First-principles data

r2SCAN meta-GGA predicts that CsRbO (Pmn21, no. 31) has a volume of the unit cell (6 atoms) of 173.3 Å³.
GGA-PBEsol predicts that KSnAs (P63mc, no. 186) has a volume of the unit cell of 184.7 Å³, a number of formula units Z of 2 and a volume per atom of 30.78 Å³.
rSCAN gives quaternary Heusler VMnCoAl (F-43m) a volume of the unit cell (Z = 4) of 183.5 Å³.
r2SCAN meta-GGA predicts that LiBSiO4 (I-4) has a volume of the unit cell (14 atoms) of 131.6 Å³ and a volume per atom of 9.403 Å³.
GFN1-xTB (tight binding) gives NbMo3Se8 (P-6m2) a volume of the unit cell of 232.6 Å³ and a number of atoms in the cell of 12.
r²SCAN+U gives Na3Li3Cr2F12 (Ia-3d, no. 230) a volume of the unit cell of 1835 Å³ and a number of formula units Z of 8.
AM05 predicts that lanthanum copper oxyselenide (LaCuOSe) (P4/nmm, no. 129) has a volume of the unit cell (8 atoms) of 140.9 Å³.
r2SCAN meta-GGA gives KNaZn2As2 (P-3m1, no. 164) a volume of the unit cell (6 atoms) of 143.1 Å³ and a volume per atom of 23.85 Å³.
r2SCAN meta-GGA gives Na8GdGa5Ge6O24(BH4)2 (P-4, no. 81) a volume of the unit cell (54 atoms) of 773.3 Å³ and a volume per atom of 14.32 Å³.
PET-MAD-S 1.6 (machine-learned potential) predicts that NbWGe2Si2 (C2/m, no. 12) has a volume of the unit cell of 177.1 Å³ and a number of formula units Z of 2.
HSE06 hybrid DFT predicts that BiTe2 (C2/m) has a volume of the unit cell (12 atoms) of 433.8 Å³ and a volume per atom of 36.15 Å³.
GGA-PBEsol predicts that Hf9Ta2NbO3 (P-3m1, no. 164) has a volume of the unit cell (Z = 1) of 255.6 Å³ and a volume per atom of 17.04 Å³.
mBEEF gives TiFeNiAl (F-43m, no. 216) (remark: doubtful) a volume of the unit cell (16 atoms) of 197.0 Å³.
rev-vdW-DF2 predicts that zirconium tetraiodide (ZrI4) (P-43m, no. 215) has a volume of the unit cell (5 atoms) of 232.1 Å³.
r²SCAN+rVV10 gives SrSn3S4 (Pm, no. 6) a volume of the unit cell (Z = 1) of 199.1 Å³.
DFT-LDA predicts that 2H-aluminum nitride has a volume of the unit cell (Z = 2) of 40.85 Å³.
GGA-PBEsol gives Ru2HfVN4 (R3m) a volume of the unit cell (hexagonal axes) of 239.1 Å³ and a number of formula units Z of 3.
MACE-MPA-0 (machine-learned potential) predicts that MnFeNi2 (C2/m, no. 12) (remark: not the ground state) has a volume of the unit cell of 91.52 Å³, a number of formula units Z of 2 and a volume per atom of 11.44 Å³.
rMS-RPBEl gives MgRh2Si (Fm-3m, no. 225) a volume of the unit cell of 212.7 Å³ and a number of atoms in the cell of 16.
GGA-PBEsol predicts that AgGaSeS (I212121, no. 24) has a volume of the unit cell of 359.9 Å³ and a number of atoms in the cell of 16.
DFT-LDA gives Ba2AgAuAs2 (P-6m2, no. 187) a volume of the unit cell of 156.1 Å³ and a number of atoms in the cell of 6.
LAK predicts that TiTaRuCo5 (Pmm2, no. 25) has a volume of the unit cell of 99.63 Å³ and a number of atoms in the cell of 8.
r²SCAN+D3(BJ) gives Hf2ZrS4Te2 (C2/m, no. 12) a volume of the unit cell (18 atoms) of 472.2 Å³.
HSE06 hybrid DFT predicts that Li2YScSe4 (R-3m, no. 166) has a volume of the unit cell (hexagonal axes) of 521.5 Å³ and a number of formula units Z of 3.